Within r2SCAN+U, triclinic MnW3O12 (space group P-1, #2) is found to have a unit cell volume of 407.4 Å³ and a number of atoms in the cell of 32.
Within MACE-MPA-0 (machine-learned potential), tetragonal Cs2TaBr4I2 (space group I4/mmm, #139) is found to have a conventional cell volume of 749.3 Å³ and a number of formula units Z of 2.
Within DFT (r2SCAN), orthorhombic W5CrIr6 (space group Immm, #71) is found to have a volume of the conventional unit cell (24 atoms) of 351.8 Å³ and a volume per atom of 14.66 Å³.
Within SevenNet-l3i5 (machine-learned potential), tetragonal TiNiCu (space group I4mm, #107) is found to have a unit cell volume of 77.16 Å³, a number of formula units Z of 2 and a volume per atom of 12.86 Å³.
rhombohedral BaSrPI (space group R3m, #160) was studied in PET-OMat-S (machine-learned potential), where its volume of the conventional unit cell (hexagonal axes) equals 458.9 Å³ and its number of formula units Z equals 3.
InGaS2 (space group R3m) was studied in hybrid DFT (HSE06), where its unit cell volume (hexagonal axes, 12 atoms) equals 323.6 Å³ and its volume per atom equals 26.97 Å³.
Within DFT (PBEsol), MgLaSi2 (space group I41/amd) is found to have a cell volume (32 atoms) of 671.6 Å³.
Within DFT (PBEsol), rhombohedral ScRh4In3 (space group R-3m, #166) is found to have a volume of the unit cell (hexagonal axes, 24 atoms) of 387.1 Å³.
Within DFT (r2SCAN), LaPt2Si2 (space group P4/nmm) is found to have a cell volume of 183.0 Å³ and a number of formula units Z of 2.
Within DFT (PBEsol), monoclinic BaAsPN4 (space group Cc, #9) is found to have a unit-cell volume (Z = 4) of 398.2 Å³ and a volume per atom of 14.22 Å³.
Within BEEF-vdW, cubic Fe7InN2 (space group Fm-3m, #225) is found to have a cell volume V of 462.7 Å³ and a number of formula units Z of 4.
monoclinic Au6Sb3Te2Se (space group Cm, #8) was studied in DFT (r2SCAN), where its unit cell volume equals 562.5 Å³ and its number of formula units Z equals 2.
Within MACE-MPA-0 (machine-learned potential), orthorhombic MnFeCoNi5 (space group Amm2, #38) is found to have a unit cell volume of 180.9 Å³ and a number of formula units Z of 2.
Within DFT (r2SCAN), tetragonal TaV2Ga (space group P4/mmm, #123) is found to have a conventional cell volume of 60.68 Å³ and a number of formula units Z of 1.
Within DFT (r2SCAN), tetragonal Sn3As2P (space group I4/mmm, #139) is found to have a unit cell volume of 276.5 Å³ and a number of atoms in the cell of 12.
Within MACE-MPA-0 (machine-learned potential), tetragonal Zr8CoNiGa2 (space group P422, #89) is found to have a conventional cell volume (Z = 1) of 234.1 Å³ and a volume per atom of 19.51 Å³.
Within DFT (PBEsol), orthorhombic MoZr2TiN4 (space group Cmmm, #65) is found to have a volume of the unit cell of 171.5 Å³, a number of formula units Z of 2 and a volume per atom of 10.72 Å³.
tetragonal Ag2CuIn (space group I4/mmm, #139) was studied in DFT (r2SCAN), where its cell volume equals 135.0 Å³, its number of atoms in the cell equals 8 and its volume per atom equals 16.88 Å³.
spinel cobalt ferrite was studied in r2SCAN+U, where its conventional cell volume equals 604.2 Å³ and its number of formula units Z equals 8.
Ba2Y2O5 (space group Ima2) was studied in B3LYP+SOC, where its unit cell volume equals 685.4 Å³ and its number of formula units Z equals 4.
tetragonal Hf2Au (space group I4/mmm, #139) was studied in DFT (r2SCAN), where its unit cell volume (Z = 2) equals 121.0 Å³ and its volume per atom equals 20.17 Å³.
Within SevenNet-0 (machine-learned potential), cubic Cs3FeF6 (space group Fm-3m, #225) is found to have a conventional cell volume (40 atoms) of 890.3 Å³.
Within r2SCAN+rVV10, Ba2Ag2Te3 (space group C2/m) is found to have a unit-cell volume of 925.1 Å³ and a number of formula units Z of 4.
Within DFT (r2SCAN), orthorhombic Ti4MoB2 (space group Cmmm, #65) is found to have a volume of the conventional unit cell (Z = 2) of 183.0 Å³.
Within DFT (r2SCAN), CdZn3SeTe3 (space group Cm) is found to have a volume of the conventional unit cell of 458.0 Å³ and a number of atoms in the cell of 16.
Within PET-OMAD-S (machine-learned potential), rhombohedral Ga2Al3P4As (space group R3m, #160) is found to have a volume of the conventional unit cell (hexagonal axes) of 624.2 Å³, a number of formula units Z of 3 and a volume per atom of 20.81 Å³.
orthorhombic ordered Mg2Si0.5Ge0.5O4 (space group Pmc21, #26) was studied in rigid-ion Morse (force field), where its volume of the unit cell (28 atoms) equals 304.9 Å³ and its volume per atom equals 10.89 Å³.
trigonal GeSi3C3Sn (space group P3m1, #156) was studied in DFT-LDA, where its unit cell volume (8 atoms) equals 108.7 Å³.
Within DFT-LDA, tetragonal Zr4CuNi (space group I422, #97) is found to have a unit cell volume of 209.5 Å³, a number of atoms in the cell of 12 and a volume per atom of 17.45 Å³.
orthorhombic Li2GeIrO6 (space group Pnn2, #34) was studied in DFT (r2SCAN), where its unit-cell volume equals 196.4 Å³, its number of atoms in the cell equals 20 and its volume per atom equals 9.820 Å³.
Within DFT-LDA, A15 V3Pb (space group Pm-3n, #223) is found to have a volume of the conventional unit cell (8 atoms) of 118.4 Å³.
Within r2SCAN+rVV10, orthorhombic GaTi2VO8 (space group Cmcm, #63) is found to have a unit cell volume of 491.0 Å³ and a number of formula units Z of 4.